Within PET-OMat-S (machine-learned potential), LaCuPb (P6$_3$mc) is found to have a unit cell volume of 153.3 Å³, a number of formula units Z of 2 and a volume per atom of 25.54 Å³.
Within SevenNet-0 (machine-learned potential), RbNaTe (P4/nmm) (remark: doubtful: it relaxed to a cell whose proportions differ from the given one's by over 8%) is found to have a unit cell volume of 230.2 Å³ and a number of formula units Z of 2.
BeGa2S4 (I-42m) was studied in HSEsol, where its unit cell volume equals 262.6 Å³, its number of formula units Z equals 2 and its volume per atom equals 18.76 Å³.
Hg$_2$SeTe (R3m) was studied in PET-OMAD-S (machine-learned potential), where its unit cell volume (hexagonal axes) equals 380.7 Å³ and its number of atoms in the cell equals 12.
Within OFR2, LaCdPb (P6$_3$mc) is found to have a unit cell volume of 167.2 Å³ and a number of formula units Z of 2.
Mg3Rh2Cu (Cmmm) was studied in r²SCAN, where its unit cell volume equals 177.4 Å³ and its number of formula units Z equals 2.
Within r²SCAN, TaW (Cmmm) is found to have a unit cell volume (Z = 2) of 67.13 Å³ and a volume per atom of 16.78 Å³.
cubic perovskite CsCdBr3 (Pm-3m) was studied in PW91, where its unit cell volume (Z = 1) equals 175.7 Å³.
Within B3LYP, K3Ta2AsSe11 (Cc) (remark: it relaxed far from the starting structure) is found to have a unit cell volume (Z = 4) of 2203 Å³ and a volume per atom of 32.40 Å³.
Within LC-ωPBE+SOC, Tl$_2$PdCl$_3$Br (Amm2) is found to have a unit cell volume (14 atoms) of 455.3 Å³.
Within r²SCAN, Mg$_3$TiO$_5$ (P3) is found to have a unit cell volume of 267.3 Å³, a number of formula units Z of 3 and a volume per atom of 9.900 Å³.
Ag$_2$BiSbF$_8$ (I4/mmm) was studied in PBEsol+D3(BJ), where its unit cell volume (Z = 2) equals 345.3 Å³ and its volume per atom equals 14.39 Å³.
PtZn$_3$ (I4/mmm) was studied in PET-OMat-S (machine-learned potential), where its unit cell volume (8 atoms) equals 115.9 Å³.
Within r2SCAN+D4, LaHI$_2$ (P6$_3$/mmc) is found to have a unit cell volume of 243.8 Å³ and a number of formula units Z of 2.
Within r2SCAN+rVV10, Rb$_3$Bi$_2$Br$_9$ (P1) is found to have a unit cell volume (14 atoms) of 504.6 Å³ and a volume per atom of 36.04 Å³.
Within LAK, TiSiC$_2$ (P3m1) is found to have a unit cell volume (8 atoms) of 95.58 Å³.
Within r2SCAN+rVV10, zinc tin diphosphide (R-3m) is found to have a unit cell volume (hexagonal axes, Z = 6) of 549.6 Å³.
GaTaO4 (I41md) was studied in PBE0, where its unit cell volume equals 259.9 Å³, its number of atoms in the cell equals 24 and its volume per atom equals 10.83 Å³.
Within PET-OMAD-S (machine-learned potential), GaAlPSb (R3m) is found to have a unit cell volume (hexagonal axes, 12 atoms) of 289.8 Å³.
AlB3N3As (Pmm2) was studied in PBE+D3(BJ), where its unit cell volume equals 106.0 Å³, its number of formula units Z equals 1 and its volume per atom equals 13.24 Å³.
cadmium(II) selenide (P6$_3$/mmc) was studied in SCAN, where its unit cell volume (4 atoms) equals 92.81 Å³ and its volume per atom equals 23.20 Å³.
Within HSE, Ba$_2$BO$_3$Br (P-3m1) is found to have a unit cell volume (14 atoms) of 293.8 Å³.
Within LDA, Na4Br2IClF4 (Amm2) is found to have a unit cell volume (24 atoms) of 449.1 Å³.
1T-hafnium(IV) sulfide (P-3m1) was studied in rev-vdW-DF2, where its unit cell volume equals 65.87 Å³ and its number of formula units Z equals 1.